With r2SCAN, we obtain for RbNpSbO6 in Imma a net magnetic moment of 0.00 μB/atom.